First-principles data

Calculations on 6H-perovskite Ba$_3$CoSb$_2$O$_9$ (temp. 300 K) with r²SCAN+U yield a median MFP of heat-carrying phonons of 5.6 nm, a median velocity of the phonons responsible for heat conduction of 2.3 km s⁻¹ and a median lifetime of the phonons responsible for heat conduction of 2.7 ps.
With HSE06 hybrid DFT, we obtain for Se$_\text{As}$ in CdAl$_4$As$_4$Se [R3m, rhombohedral] (3a site at (0, 0, 0.05)) a transition level ε(+/0) measured from the VBM of 2.19 eV and a transition level ε(+/0) measured down from the CBM of 0.04 eV.